Formula & Symmetry & Functional & Result \\
\hline
hexagonal intermetallic HfTi$_{2}$ & P$\bar{6}$2m, no. 189 & r2SCAN & abs. cross section per particle volume (small sphere in water, 400–700 nm) 12 μm²/μm³; abs. cross section per particle volume (small sphere in water, 700–1350 nm) 3.8 μm²/μm³ \\
Pd$_{2}$Ge/SiGe (110) stack & - & r2SCAN with HSE06 band edges & n-SBH 0.77 eV; p-SBH 0.26 eV \\